DFT results

formula	space group	functional	ρ [g cm⁻³]	formation energy with respect to competing phases [meV/atom]	E<sub>coh</sub> per atom [eV/atom]
NaBiHf<sub>2</sub>O<sub>6</sub>	Pmc2<sub>1</sub>, #26	r²SCAN	8.75	8	6.19